cubic perovskite NaMoO3 / DFT-r2SCAN / conventional cell volume: 57.75 Å³ / number of atoms in the cell: 5
rock salt AgCl (Fm-3m) / PET-OMAD-S (machine-learned potential) / conventional cell volume: 161.5 Å³ / number of atoms in the cell: 8
Hf1 Mo2 N2 Ti1 (Pm) / MS-PBEl / conventional cell volume: 76.35 Å³ / number of atoms in the cell: 6
Mo1 S8 Ti3 (P-6m2) / GFN1-xTB (tight binding) (remark: doubtful: it relaxed to a cell whose proportions differ from the given one's by over 8%) / conventional cell volume (12 atoms): 208.0 Å³
Zn2NiSi (P63/mmc) / MACE-MPA-0 (machine-learned potential) / conventional cell volume (8 atoms): 109.0 Å³
Ni2 Sc2 Zn1 (Immm) / SevenNet-0 (machine-learned potential) / conventional cell volume: 160.8 Å³ / number of atoms in the cell: 10
Al1 W2 (Fmmm) / DFT-r2SCAN / conventional cell volume (Z = 4): 185.9 Å³
rock-salt SnP (Fm-3m) / DFT-r2SCAN / conventional cell volume: 171.5 Å³ / number of formula units Z: 4
Dy2 Mg1 S3 (P-3m1) / DFT-HSE06 / conventional cell volume: 130.0 Å³ / number of formula units Z: 1
Ag1 Au1 In1 Y1 (F-43m) / DFT-r2SCAN / conventional cell volume: 334.7 Å³ / number of formula units Z: 4
Ge1 Y2 Zn1 (C2/m) / r2SCAN+D3(BJ) / conventional cell volume: 175.2 Å³ / number of formula units Z: 2 / volume per atom: 21.90 Å³
Cu3 Ni1 O4 (P-1) / r2SCAN+U / conventional cell volume (16 atoms): 159.0 Å³ / volume per atom: 9.940 Å³
AlIn3Sb4 (P-43m) / PET-MAD-S 1.6+D3(BJ) (machine-learned potential) / conventional cell volume (8 atoms): 263.9 Å³ / volume per atom: 32.99 Å³
Cu1 La1 Sn3 (Cmmm) / DFT-r2SCAN / conventional cell volume: 507.4 Å³ / number of atoms in the cell: 20
Al2 Ga1 In1 N2 Sb2 (Pm) / MS0 / conventional cell volume: 157.6 Å³ / number of atoms in the cell: 8
Cd3PbSe4 (Pmmm) / MS-PBEl / conventional cell volume: 198.9 Å³ / number of atoms in the cell: 8
Hf1 Ru2 Sc1 (P4/mmm) / DFT-r2SCAN / conventional cell volume (4 atoms): 66.24 Å³
InAl4AsSb4 (R3m) / DFT-HSE06 / conventional cell volume (hexagonal axes): 874.1 Å³ / number of atoms in the cell: 30
Mg1 Zr3 (R-3m) / PET-MAD-S 1.6 (machine-learned potential) / conventional cell volume (hexagonal axes): 279.0 Å³ / number of atoms in the cell: 12
Ge3 La4 S12 (R3c) / DFT-r2SCAN / conventional cell volume (hexagonal axes): 2709 Å³ / number of atoms in the cell: 114
CrAsTe (Pca21) / DFT-PBE / conventional cell volume: 260.5 Å³ / number of formula units Z: 4
Hf1 Se4 Sn1 (P2/m) / PBE+D3(BJ) / conventional cell volume: 151.0 Å³ / number of atoms in the cell: 6
As3 Ga7 P4 (R3m) / DFT-PBEsol / conventional cell volume (hexagonal axes): 888.9 Å³ / number of formula units Z: 3 / volume per atom: 21.16 Å³
Mo2 O9 Te1 Tl2 (P2_1/c) / r2SCAN+rVV10 / conventional cell volume (56 atoms): 900.5 Å³
Al1 In1 Te2 (C2/m) / GAM (remark: doubtful: it relaxed to a cell whose proportions differ from the given one's by over 8%) / conventional cell volume: 253.0 Å³ / number of formula units Z: 2
Al2 O4 Zn1 (P-42m) / MS-PBEl / conventional cell volume: 83.87 Å³ / number of formula units Z: 1
Al2 In3 La1 Te6 (Cm) / DFT (LDA) / conventional cell volume: 703.2 Å³ / number of atoms in the cell: 24
Br6 Nb1 Rb2 (Fm-3m) / PET-MAD-S 1.6 (machine-learned potential) / conventional cell volume: 1189 Å³ / number of formula units Z: 4
Cd1 Te2 Zn1 (R-3m) / DFT-PBEsol / conventional cell volume (hexagonal axes): 295.5 Å³ / number of atoms in the cell: 12 / volume per atom: 24.62 Å³
Al5 Co6 Ti1 (Cmmm) / HSEsol / conventional cell volume (Z = 2): 266.5 Å³
Ga1 O3 Sc1 (C2/m) / DFT-PBE / conventional cell volume (Z = 4): 244.1 Å³
Cd3Hg2S4Te (Imm2) / DFT-HSE06 / conventional cell volume: 548.5 Å³ / number of atoms in the cell: 20